Simulation summary

[DFT-r2SCAN] ordered Sr0.8Ba0.2S (space group I4/mmm, no. 139) (remark: without LO-TO splitting): highest phonon wavenumber at q = 0 (without LO–TO splitting) = 267 1/cm
[DFT-r2SCAN] ThIrBC (space group P4/nmm, no. 129): plasma energy ħω_p = 3.31 eV, root-mean-square Fermi velocity = 5.11 ×10⁵ m/s, product of resistivity and mean free path = 24.2 ×10⁻¹⁶ Ω m², lowest free-carrier plasma energy = 3.26 eV, plasma frequency along the direction where it is highest = 3.33 eV, ρλ product along the best axis = 23.6 ×10⁻¹⁶ Ω m²
[DFT-r2SCAN] BaZnGa (space group C2/m, no. 12): 450 nm reflectance = 46 %, 550 nm reflectance = 47 %, 633 nm reflectance = 44 %, 650 nm reflectance = 44 %
[r²SCAN+rVV10] Ba2GaZrSe5 (space group Cmc21, no. 36): abs(C_Q) for Zr = 6.67 MHz, highest Zr NQR frequency = 1.98 MHz
[r²SCAN+rVV10] P-3m1 Mg3Sb2(0001) on P6322 BaAl2O4(0001): W_sep = 1.71 J/m^2, shortest interfacial contact distance = 2.09 Å, interface dipole = 1.17 eV
[DFT-HSE06] Ta2TiSiC4 (space group P3m1, no. 156): mean atomic volume = 12.8 A^3/atom
[DFT-r2SCAN] ZnIn2O4 (space group Pnma, no. 62): static dielectric constant κ = 13.0
[r²SCAN+rVV10] VWAsP (space group Pmn21, no. 31), (120) facet: work function = 4.57 eV
[DFT-PBEsol] Au5In (space group P4/mmm): computed bandgap energy = 0.00 eV
[DFT-r2SCAN] Mg5Rh6Ga (space group Immm, no. 71): average atomic basin volume of magnesium from Bader analysis = 5.1 Å3, average atomic basin volume of rhodium from Bader analysis = 22.7 Å3, average atomic basin volume of gallium from Bader analysis = 12.0 Å3
[DFT-PBEsol] CsRb2BiF6 (space group R3, no. 146), -0.5% biaxial strain parallel to (0001) (remark: without LO-TO splitting): highest phonon wavenumber at q = 0 (without LO–TO splitting) = 417 1/cm
[DFT-r2SCAN] Sr2Zn3Sn5 (space group Ibam, no. 72): Zn 3d orbital occupancy per atom = 10, occupied Zn 3d band center relative to the Fermi level = -7.84 eV, Sn 5s orbital occupancy per atom = 1.7, occupied Sn 5s band center relative to the Fermi level = -7.46 eV, Sn 5p orbital occupancy per atom = 3.3, occupied Sn 5p band center relative to the Fermi level = -3.02 eV